We ran HSE06 hybrid DFT on hafnium-site barium neighboring a lithium interstitial (Ba_Hf–Li_i) in monoclinic HfO2 (P2_1/c, No. 14) (remark: the host may rearrange around Ba_Hf–Li_i(+1); shallow levels aren't counted) and found that its highest charge state in which the defect is stable is 1 e.
When oxygen-site sulfur neighboring oxygen-site sulfur (S_O–S_O) in β-Ga2O3 (C2/m, No. 12) is calculated with HSE06 hybrid DFT (remark: S_O–S_O(+4) may not be converged; the host may rearrange around S_O–S_O(+4); shallow levels aren't counted), the highest charge state in which the defect is stable is 4 e.
When a vacancy of O next to a vacancy of O in InGaZnO4 (P2/m) (an ordered alloy) is calculated with HSE06 hybrid DFT (remark: v_O–v_O(+4) may not be converged; shallow levels aren't counted), the highest charge state in which the defect is stable is 4 e.
We ran HSE06 hybrid DFT on substitutional arsenic neighboring substitutional magnesium (As_C–Mg_C) in C (Fd-3m, No. 227) (remark: shallow levels aren't counted) and found that its highest charge state in which the defect is stable is 1 e and its lowest charge at which the defect is stable is -1 e.